| formula | theory | remark | result |
|---|---|---|---|
| cubic Cu₃NbS₄ (110)/cubic GaAs (110) | r2SCAN+rVV10 with HSE06 band edges | - | valence band discontinuity ΔE_v (positive if higher in Cu₃NbS₄) -0.78 eV; conduction band discontinuity ΔE_c (positive if higher in Cu₃NbS₄) 0.49 eV |
| tetragonal BaMoO₄ (001)/tetragonal Cu₂WS₄ (001) | r2SCAN+rVV10 with HSE06 band edges | - | valence band discontinuity ΔE_v (positive if higher in BaMoO₄) -1.37 eV; conduction band discontinuity ΔE_c (positive if higher in BaMoO₄) 1.85 eV |
| B2 TlCl (100)/tetragonal BaSrTi₂O₆ (110) [perovskite (100)] | r2SCAN+rVV10 with HSE06 band edges | - | valence band discontinuity ΔE_v (positive if higher in TlCl) 1.10 eV |
| cubic CdTe (100)/zinc-blende AgI (100), fit 2 | r2SCAN+rVV10 with HSE06 band edges | not checked against measurements | valence band discontinuity ΔE_v (positive if higher in CdTe) -0.06 eV; conduction band discontinuity ΔE_c (positive if higher in CdTe) -1.05 eV |
| cubic ScPdSb (110)/orthorhombic LaScO₃ (100) | r2SCAN+rVV10 with HSE06 band edges | - | valence band discontinuity ΔE_v (positive if higher in ScPdSb) 3.89 eV; conduction band discontinuity ΔE_c (positive if higher in ScPdSb) -1.55 eV |
| cubic CaS (100)/monoclinic Ga₂Se₃ (010), fit 2 | r2SCAN+rVV10 with HSE06 band edges | - | valence band discontinuity ΔE_v (positive if higher in CaS) -0.665 eV; conduction band discontinuity ΔE_c (positive if higher in CaS) 0.674 eV |
| P63/mmc WSe2(0001) on R-3 MgPdF6(0001) | r2SCAN+rVV10 with HSE06 band edges | - | valence band discontinuity ΔE_v (positive if higher in WSe₂) 3.79 eV; conduction band discontinuity ΔE_c (positive if higher in WSe₂) 0.969 eV |
| monoclinic InGa₃N₄ (010) [wurtzite (11-20)]/rhombohedral La₄Ti₃O₁₂ (101̄4) | r2SCAN+rVV10 with HSE06 band edges | - | valence band discontinuity ΔE_v (positive if higher in InGa₃N₄) 2.18 eV; conduction band discontinuity ΔE_c (positive if higher in InGa₃N₄) -0.12 eV |
| B1 NaI (100)/tetragonal SnO₂ (100) | r2SCAN+rVV10 with HSE06 band edges | - | valence band discontinuity ΔE_v (positive if higher in NaI) 2.83 eV; conduction band discontinuity ΔE_c (positive if higher in NaI) 4.45 eV |
| tetragonal AlInAs₂ (112) [zincblende (110)]/hexagonal MoSe₂ (0001) | r2SCAN+rVV10 with HSE06 band edges | - | valence band discontinuity ΔE_v (positive if higher in AlInAs₂) 0.0726 eV; conduction band discontinuity ΔE_c (positive if higher in AlInAs₂) 0.0694 eV |
| rhombohedral NaInS₂ (101̄4)/ilmenite-type CaSnO₃ (101̄4) | r2SCAN+rVV10 with HSE06 band edges | - | valence band discontinuity ΔE_v (positive if higher in NaInS₂) 1.78 eV; conduction band discontinuity ΔE_c (positive if higher in NaInS₂) -0.22 eV |
| orthorhombic Sc₂Te₃ (001)/tetragonal MgSiAs₂ (101) | r2SCAN+rVV10 with HSE06 band edges | - | valence band discontinuity ΔE_v (positive if higher in Sc₂Te₃) 0.726 eV; conduction band discontinuity ΔE_c (positive if higher in Sc₂Te₃) -0.702 eV |